Al3Ga3As4Sb2 (#8)
functional: r2SCAN
conventional cell volume (Z = 2): 595.4 Å³
volume per atom: 24.81 Å³

La2Ga2Te3Se (#6)
functional: PBEsol
conventional cell volume: 215.9 Å³
number of formula units Z: 1

HfZr2NbO8 (#139)
functional: MACE-MPA-0 (machine-learned potential)
conventional cell volume (24 atoms): 265.7 Å³
volume per atom: 11.07 Å³

M'-LuTaO4 (P2/c)
functional: r2SCAN
conventional cell volume (Z = 2): 142.7 Å³

AgIn5 (#123)
functional: PET-OMAD-S (machine-learned potential)
conventional cell volume (6 atoms): 141.9 Å³

HfNi6Ge6 (P6/mmm)
functional: PBEsol
conventional cell volume (Z = 1): 169.9 Å³

Fe2Co4AlGa (#129)
functional: PBEsol
conventional cell volume (16 atoms): 178.5 Å³

WNb6 (#139)
functional: PBEsol
conventional cell volume: 240.1 Å³
number of atoms in the cell: 14

L12 GaNi3
functional: SevenNet-l3i5 (machine-learned potential)
conventional cell volume: 45.73 Å³
number of formula units Z: 1

Pt2HgSe3 (#164)
functional: r2SCAN
conventional cell volume (Z = 2): 259.3 Å³

CrB-type NbB
functional: WC
conventional cell volume (Z = 4): 90.46 Å³

olivine Li2ZnCl4
functional: r2SCAN
conventional cell volume (Z = 4): 571.2 Å³
volume per atom: 20.40 Å³